First-principles data

Crystal	Symmetry	Case	Method	Unrelaxed formation energy [eV]	Change of net moment [μB]
CaFeIrSi₂	No. 119	point defect V_Ca⁰, in the calcium-rich limit	r2SCAN	3.59	0.1
3R beta-copper thiocyanate	-	point defect V_N⁰, in the nitrogen-rich limit	r2SCAN	4.36	1